Simulation summary

With DFT-r2SCAN, we obtain for an amorphous Nd0.6Ta0.4O1.16N0.5 gate dielectric on GaN (remark: a learned potential made the glass) a dielectric layer mass density of 7.386 g/cc and a gate dielectric optical permittivity ε_opt of 4.773. Calculations on the 193Ir Mössbauer spectrum of Ca4Mg3Ir2 (C2/m) with DFT-r2SCAN yield a chemical isomer shift of Ir relative to iridium metal of 1.46 mm/s. Calculations on SrCa2Ag6 (P6/mmm, hexagonal) with DFT-r2SCAN yield a resistivity–mean free path product along the worst axis of 22.1 ×10⁻¹⁶ Ω m². Calculations on the MgSnF4 (111) surface (P-1, triclinic) (SnF-terminated, with F beneath) with DFT-r2SCAN yield a vertical relaxation of surface tin (negative towards the centre of the slab) of -0.19 Å and a vertical relaxation of surface fluorine (negative towards the centre of the slab) of -0.12 Å. Calculations on Ba4PdP2 (I-42d) with r²SCAN+rVV10 yield a conduction-band effective mass of 0.39 m_0. Calculations on RbNaTlF3 (P21/m, monoclinic) with r²SCAN shifted to the HSE06 gap yield a n(0) of 1.65, an ε_∞ of 2.74, a refractive index at 589 nm of 1.70, a static electronic birefringence of 0.130, a Δn(589 nm) of 0.185 and an Abbe coefficient of 17. With r²SCAN with HSE06 band edges, we obtain for the F vacancy in SrYF5 (C2/c, monoclinic) (frac. coords [0.24, 0.46, 0.6], Wyckoff symbol 8f) (remark: further charges may be stable) an emission bandwidth at 300 K for hole capture by a center of charge 0 of 0.82 eV. Calculations on the (100) surface of Ba3Zn5In2O11 (F-43m) (ending in half a plane of Zn over Ba, from the bulk band edges) with DFT-HSE06 yield a valence band maximum below the vacuum level of 4.61 eV. With DFT-PBEsol, we obtain for PtNi3 (R-3m, rhombohedral) an a-axis lattice constant of 2.599 Å, a cell length c of 24.40 Å, a ρ_calc of 12.96 g/cc, an average nearest-neighbor distance ⟨d_NN⟩ of 2.472 Å and a shortest interatomic distance of 2.430 Å. Calculations on La3PoI7 (P3m1, trigonal) with r²SCAN+rVV10 yield a nearest-neighbour bond length d(La–I) of 3.18 Å and a nearest-neighbour bond length d(La–Po) of 3.19 Å. Calculations on CrP2O7 (P21) with r²SCAN+U yield a local magnetic moment on Cr of 1.76 μB. Calculations on AlTaO4(010) covered by NbAs(101) with r²SCAN+rVV10 (remark: this method failed a lab check: work of separation) yield an interface separation energy of 1.12 J/m^2. With r²SCAN+rVV10, we obtain for C2H3N3OS (P-1, triclinic) a mean net atomic charge of C from Bader analysis of 1.29 e, a mean net atomic charge of H from Bader analysis of 0.50 e, a mean net atomic charge of O from Bader analysis of -1.25 e, a mean net atomic charge of N from Bader analysis of -1.01 e and a mean net atomic charge of S from Bader analysis of 0.19 e. With r²SCAN + spin-orbit coupling, we obtain for mobile electrons in Wadsley–Roth Nb9VO25 a maximum power factor divided by relaxation time at 300 K of 6.0 ×10¹⁰ W/(m K² s), a maximum power factor divided by relaxation time at 600 K of 7.9 ×10¹⁰ W/(m K² s) and a maximum power factor divided by relaxation time at 900 K of 10 ×10¹⁰ W/(m K² s). With HSE06 + spin-orbit coupling, we obtain for holes in C4H18Cl6Hg3N2O2S2 (P-1) (remark: The holes are so heavy that they may hop rather than move in bands, which the calculation assumes) a S at carrier concentration 1e+18 cm⁻³ and T = 600 K of 755 uV/K, a S at carrier concentration 1e+19 cm⁻³ and T = 600 K of 557 uV/K, a S at carrier concentration 1e+20 cm⁻³ and T = 600 K of 358 uV/K and a S at carrier concentration 1e+21 cm⁻³ and T = 600 K of 158 uV/K. Calculations on SnSb3 (R-3m, rhombohedral) (-1% [11-20] uniaxial strain) with DFT (LDA) yield a mean density of states in a window of roughly ±0.2 eV centred on E_F of 0.313 states/eV per atom. With r²SCAN with HSE06 band edges, we obtain for Si on V's site in Sr2V2O7 (C2/m) (remark: further charges may be stable) an emission FWHM at 300 K for electron capture in charge state 0 of 0.61 eV. Calculations on Ge/Al0.375Ga0.625P0.9375Sb0.0625, pseudomorphic on ZnS0.375Se0.625(110) with HSE06 + spin-orbit coupling yield a VBM of the first layer relative to the second layer of 1.195 eV, a calculated band gap of the first layer of 0.554 eV and a calculated band gap of the second layer of 1.941 eV. With r²SCAN + spin-orbit coupling, we obtain for CsKAl2Cl8 (R-3, rhombohedral) a valence-band spin splitting of 0.00 meV, a k-linear spin-splitting coefficient of the valence band of 0.00 eV Å, a spin-orbit-induced spin splitting in the conduction band of 0.00 meV and a linear spin-splitting coefficient of the conduction band of 0.00 eV Å. Calculations on MgLu2IrO6 (R-3, rhombohedral) with DFT-HSE06 (remark: doubtful) yield a calculated E_gap of 1.52 eV. With r²SCANh, we obtain for Ca16AlGe15O48 (P-1, triclinic) a calculated E_gap of 0.00 eV. With DFT-HSE06, we obtain for Sr3IrC3P2N (Pm) a cell volume per atom of 21.7 A^3/atom. Calculations on Fm-3m Cu(100) on P-4m2 InGaP2(001) [zincblende (100)] with r²SCAN+rVV10 with HSE06 band edges (remark: this method failed a lab check: a barrier's change between two metals on one substrate) yield a barrier height Φ_Bn of 1.05 eV and a barrier height Φ_Bp of 0.73 eV. With r²SCAN+D3(BJ)-ATM, we obtain for Sr3Ca5LuAs6 (P31m, trigonal) (pair in the middle configuration) a binding energy E_b of the defect pair (negative for attraction) of 0.093 eV. With PET-MAD-S 1.6 (machine-learned potential), we obtain for ScBSe3 (R-3c, rhombohedral) a wavenumber of the lowest-lying optical phonon at the Brillouin zone centre (negative if imaginary) of 61.09 cm⁻¹, a lattice thermal conductivity at 300 K, averaged over x, y and z of 4.732 W/mK, a phonon thermal conductivity perpendicular to the c-axis at 300 K of 4.505 W/mK, a c-axis phonon thermal conductivity κ_ph at T = 300 K of 5.186 W/mK and an isotropic average of the lattice thermal conductivity tensor at 300 K in the absence of isotopic disorder of 4.917 W/mK. Calculations on Mg2SnSe4 (I-42m, tetragonal) with DFT-HSE06 yield a bulk modulus of 26 GPa. With r²SCAN with hybrid band edges, we obtain for an amorphous BeZrO3 gate dielectric on GaN (remark: a learned potential made the glass) a valence-edge offset (barrier for holes) of 1.187 eV. Calculations on Hf3GeO8 (I-42m, tetragonal) with r²SCAN with the gap of HSE06, with independent particles yield an optical constant k of the film at 193 nm of 0.02 and a film refractive index at 193 nm of 2.63. Calculations on Na2La2PtO6 (C2, monoclinic) with the RPA on the bulk modulus (on PBEsol's orbitals) yield a RPA bulk modulus of 118.1 GPa. Calculations on Y8NiAu2 (C2/m, monoclinic) with DFT-r2SCAN yield a C46 of 5.2 GPa. With r²SCAN+rVV10, we obtain for La2Tc2Br (P63/mmc, hexagonal) a DOS(E_F) of 0.45 per eV per atom. Calculations on a Mg atom occupying an Al lattice site in Al4B6O15 (R3, rhombohedral) (Wyckoff position 3a at (0, 0, 0), chemical potentials most favourable to the defect) with r²SCAN with HSE06 band edges (remark: further charges may be stable) yield a midgap formation energy of -0.09 eV.